## Li2OsCl6 (R-3)
DFT-r2SCAN results
remark: doubtful: it includes the strain energy of another functional's geometry
formation energy: -1.27 eV/atom

## Ni7RhSi16 (Fm-3m), dilute Rh solute
DFT-r2SCAN results
heat of solution of the dopant: -1.76 eV
heat of solution of the dopant at saturation: -0.04 eV
change of volume by one atom of the dopant: 5.1 Å³
binding energy of the dopant with a vacancy: -0.10 eV